{"formula": "Sc4HfTiN6", "sg": "C2", "xc": "r²SCAN", "magnetic moment [μB per formula unit]": 0.00}
{"formula": "Sr3V2O8", "sg": "R-3m", "xc": "PBE0", "magnetic moment [μB per formula unit]": 0.00}
{"formula": "Bi4Te3Se3", "sg": "Pmn2_1", "xc": "r2SCAN+rVV10", "magnetic moment [μB per formula unit]": 0.00}
{"formula": "LiSbO2", "sg": "C2/c", "xc": "r2SCAN+D4", "magnetic moment [μB per formula unit]": 0.00}
{"formula": "CdAlAsSe", "sg": "R3m", "xc": "HSE06", "magnetic moment [μB per formula unit]": 0.00}
{"formula": "Li2TlZn4AlS8", "sg": "P-42m", "xc": "r2SCAN+rVV10", "magnetic moment [μB per formula unit]": 0.00}
{"formula": "B4H4S6", "sg": "P-1", "xc": "r2SCAN+D4", "magnetic moment [μB per formula unit]": 0.00}
{"formula": "Ta4Si3As5", "sg": "P-42m", "xc": "r²SCAN", "magnetic moment [μB per formula unit]": 0.00}